Calculated properties

Within r²SCAN, Li2BaSnS4 (space group I-42m) is found to have a maximum eigenvalue of the hole effective-mass tensor of 1.75 m_e, a vertical energy spacing from the valence band edge to the next band below of 0.44 eV, a minimum same-k energy spacing from the lowest conduction band to the next near the conduction band minimum of 1.57 eV, a minimum VB1–VB2 splitting over states near the VBM of 0.32 eV, an abs(E<sub>c</sub>↑ − E<sub>c</sub>↓) of 0.00 eV and a splitting between the spin-up and spin-down valence band maxima of 0.00 eV.
ZnMgO<sub>2</sub> (space group No. 33) was studied in r²SCAN, where its maximum eigenvalue of the hole effective-mass tensor equals 4.54 m_e, its vertical energy spacing from the valence band edge to the next band below equals 0.02 eV, its minimum CB to CB+1 separation ΔE<sub>min</sub> around the CBM equals 3.88 eV and its minimum VB1–VB2 splitting over states near the VBM equals 0.00 eV.
Within r²SCAN, CuSiBO<sub>4</sub> (space group No. 82) is found to have a maximum eigenvalue of the hole effective-mass tensor of 14.15 m_e, a vertical energy spacing from the valence band edge to the next band below of 0.58 eV, a minimum same-k energy spacing from the lowest conduction band to the next near the conduction band minimum of 3.18 eV and a minimum VB1–VB2 splitting over states near the VBM of 0.42 eV.
Within r2SCAN+rVV10, α-bismuth monobromide is found to have a maximum eigenvalue of the hole effective-mass tensor of 2.57 m_e, a vertical energy spacing from the valence band edge to the next band below of 0.10 eV, a minimum CB to CB+1 separation ΔE<sub>min</sub> around the CBM of 0.01 eV, a minimum VB1–VB2 splitting over states near the VBM of 0.03 eV and an averaged effective mass of the heavier carrier type (electron or hole) of 0.62 m_e.
Within r²SCAN, Ga<sub>3</sub>BO<sub>6</sub> (space group No. 8) (remark: or more) is found to have a maximum eigenvalue of the hole effective-mass tensor of 50 m_e.
Within r2SCAN+rVV10, α-germanium selenide is found to have a maximum eigenvalue of the hole effective-mass tensor of 1.59 m_e, a vertical energy spacing from the valence band edge to the next band below of 0.94 eV, a minimum CB to CB+1 separation ΔE<sub>min</sub> around the CBM of 1.28 eV, a minimum VB1–VB2 splitting over states near the VBM of 0.36 eV, an abs(E<sub>c</sub>↑ − E<sub>c</sub>↓) of 0.00 eV and a splitting between the spin-up and spin-down valence band maxima of 0.00 eV.
Within r²SCAN, wurtzite manganese(II) oxide is found to have a maximum eigenvalue of the hole effective-mass tensor of 25.25 m_e, a vertical energy spacing from the valence band edge to the next band below of 0.11 eV, a minimum CB to CB+1 separation ΔE<sub>min</sub> around the CBM of 2.31 eV, a minimum VB1–VB2 splitting over states near the VBM of 0.00 eV, an abs(E<sub>c</sub>↑ − E<sub>c</sub>↓) of 0.00 eV and a splitting between the spin-up and spin-down valence band maxima of 0.00 eV.
Tl<sub>3</sub>SbS<sub>4</sub> (space group No. 2) was studied in r2SCAN+rVV10, where its maximum eigenvalue of the hole effective-mass tensor equals 3.80 m_e, its vertical energy spacing from the valence band edge to the next band below equals 0.40 eV, its minimum CB to CB+1 separation ΔE<sub>min</sub> around the CBM equals 0.20 eV, its minimum VB1–VB2 splitting over states near the VBM equals 0.12 eV and its heaviest directional mass among electrons and holes equals 3.80 m_e.
MnKSb (space group No. 63) was studied in r2SCAN+rVV10 (remark: or more), where its maximum eigenvalue of the hole effective-mass tensor equals 50 m_e.
Cu<sub>2</sub>SrGeSe<sub>4</sub> (space group No. 40) was studied in r²SCAN, where its maximum eigenvalue of the hole effective-mass tensor equals 3.904 m_e and its vertical energy spacing from the valence band edge to the next band below equals 0.42 eV.
Within r2SCAN+rVV10, MnGe<sub>3</sub>Se<sub>4</sub> (space group No. 160) is found to have a maximum eigenvalue of the hole effective-mass tensor of 0.13 m_e, a vertical energy spacing from the valence band edge to the next band below of 0.00 eV, a minimum CB to CB+1 separation ΔE<sub>min</sub> around the CBM of 0.00 eV and a minimum VB1–VB2 splitting over states near the VBM of 0.00 eV.
Within r2SCAN+rVV10, Zn<sub>7</sub>Se<sub>5</sub>Br<sub>4</sub> (space group No. 119) (remark: or more) is found to have a maximum eigenvalue of the hole effective-mass tensor of 50 m_e.